{"formula": "C₈H₂₀Cl₄Se₂Sn", "sg": "No. 14", "xc": "r2SCAN+D3(BJ)", "directionally averaged hole effective mass (harmonic mean) [m₀]": 2.969}
{"formula": "Ag₂Ba₂H₂SeTe", "sg": "No. 99", "xc": "DFT (PBEsol)", "remark": "doubtful", "directionally averaged hole effective mass (harmonic mean) [m₀]": 0.706}
{"formula": "ClLaOPbS", "sg": "No. 6", "xc": "r2SCAN+rVV10", "remark": "doubtful", "directionally averaged hole effective mass (harmonic mean) [m₀]": 2.304}
{"formula": "Ag₃Bi₂O₆Tl", "sg": "No. 12", "xc": "r2SCAN+D4", "directionally averaged hole effective mass (harmonic mean) [m₀]": 1.640}
{"formula": "C₂₈H₁₂F₄N₄O₂S₂", "sg": "No. 2", "xc": "r2SCAN+D4", "remark": "doubtful", "directionally averaged hole effective mass (harmonic mean) [m₀]": 1.656}
{"formula": "AgO₃Se", "sg": "No. 11", "case": "at the lattice parameters of AgTeO₃", "xc": "EV93", "remark": "doubtful", "directionally averaged hole effective mass (harmonic mean) [m₀]": 3.920}
{"formula": "Ba₃La₃LuO₉", "sg": "No. 146", "xc": "r2SCAN meta-GGA", "directionally averaged hole effective mass (harmonic mean) [m₀]": 1.530}
{"formula": "ordered Ca₀.₅Sr₀.₅S₀.₅Te₀.₅", "sg": "No. 160", "xc": "r2SCAN meta-GGA", "directionally averaged hole effective mass (harmonic mean) [m₀]": 0.450}